Computed values

At the PET-OMAD-S (machine-learned potential) level, VNiF (R3m) shows a volume of the conventional unit cell (hexagonal axes) of 97.93 Å³, a number of formula units Z of 3 and a volume per atom of 10.88 Å³. According to r2SCAN meta-GGA, TaWIr6 (P4/mmm) has a volume of the conventional unit cell of 117.2 Å³, a number of atoms in the cell of 8 and a volume per atom of 14.65 Å³. At the r2SCAN meta-GGA level, GdMgAlTe$_4$ (I222) shows a cell volume of 449.8 Å³ and a number of formula units Z of 2. At the r²SCAN+D3(BJ)-ATM level, Ta$_3$MoAsP$_3$ (Amm2) shows a cell volume (16 atoms) of 251.3 Å³.